Simulation summary

## orthorhombic Pd5Sb [No. 65]
r²SCAN results
unit cell volume: 188.9 Å³
number of atoms in the cell: 12
volume per atom: 15.74 Å³

## tetragonal ZrSF2 [No. 123]
r²SCAN results
remark: doubtful
unit cell volume (Z = 1): 85.02 Å³

## hexagonal ruthenium monoboride [No. 187]
optB88-vdW results
cell volume V: 20.61 Å³
number of formula units Z: 1

## orthorhombic In4AsP3 [No. 38]
r2SCAN+rVV10 results
volume of the conventional unit cell: 418.1 Å³
number of atoms in the cell: 16

## tetragonal SrTaIr [No. 129]
PET-OMAD-S (machine-learned potential) results
unit cell volume: 147.9 Å³
number of atoms in the cell: 6
volume per atom: 24.65 Å³

## cubic perovskite strontium ferrate(IV)
SCAN results
unit cell volume (Z = 1): 56.04 Å³

## cubic ScAu2In [No. 225]
PBEsol results
unit-cell volume (16 atoms): 298.9 Å³
volume per atom: 18.68 Å³

## calcium acetylide-I
r²SCAN results
cell volume: 96.07 Å³
number of formula units Z: 2

## trigonal CdZnS2 [No. 156]
PBEsol+D3 results
unit cell volume: 84.94 Å³
number of formula units Z: 1

## PuAgAsO [P4/nmm]
r²SCAN results
cell volume (Z = 2): 141.4 Å³

## BaPtP [P213]
PET-OMat-S (machine-learned potential) results
cell volume (Z = 4): 289.6 Å³

## monoclinic CeCu2Se3 [No. 11]
r2SCAN+rVV10 results
cell volume (Z = 2): 268.0 Å³

## kesterite-type copper zinc tin sulfide
r2SCAN+rVV10 results
unit-cell volume (Z = 2): 313.1 Å³

## trigonal Pt2Al3 [No. 164]
r²SCAN results
volume of the conventional unit cell (Z = 1): 79.60 Å³

## tetragonal Pr2MgGe2 [No. 127]
r²SCAN results
volume of the conventional unit cell (10 atoms): 250.5 Å³
volume per atom: 25.05 Å³

## hexagonal germanium ditelluride [No. 186]
rVV10 results
cell volume: 176.1 Å³
number of formula units Z: 2
volume per atom: 29.35 Å³

## trigonal Na2Li7Mg3Au6In3Sn3 [No. 156]
r2SCAN+rVV10 results
volume of the unit cell (24 atoms): 430.1 Å³

## cubic Ba2MgTeO6 [No. 225]
HSE06 results
volume of the conventional unit cell: 536.0 Å³
number of atoms in the cell: 40

## rhombohedral SnGe7 [No. 146]
GFN1-xTB (tight binding) results
unit cell volume (hexagonal axes, 24 atoms): 544.9 Å³

## In8Bi2AsP3 [Pm]
vdW-DF2 results
unit cell volume (14 atoms): 418.3 Å³
volume per atom: 29.88 Å³

## tetragonal Rb2CdGeTe4 [No. 121]
r2SCAN+rVV10 results
unit cell volume (Z = 2): 557.0 Å³

## rhombohedral MgHgI2 [No. 166]
HSE06 results
unit-cell volume (hexagonal axes): 552.9 Å³
number of formula units Z: 3
volume per atom: 46.07 Å³

## tetragonal SrAg2F8 [No. 97]
r²SCAN results
unit cell volume (Z = 2): 350.9 Å³

## O3-lithium cobaltate
LDA results
unit cell volume (hexagonal axes): 91.08 Å³
number of formula units Z: 3